{"compound": "potassium sodium lutetium fluoride KNaLuF5", "space_group": "No. 12", "method": "r²SCAN+rVV10", "magnetic moment [μB/atom]": 0.00}
{"compound": "Sr-Tl-Bi compound Sr2Tl3Bi5", "space_group": "No. 65", "method": "r²SCAN", "magnetic moment [μB/atom]": 0.00}